Computed values

At the r2SCAN+U level, Rb2Tl3PuO6 (space group C2/m) shows an absolute local spin moment on Pu including SOC of 1.09 μB.
According to r²SCAN, V3Co3Pt2 (space group Pmmm) has an absolute local spin moment on Co including SOC of 1.52 μB and a total spin moment (SOC included) of 2.38 μB per formula unit.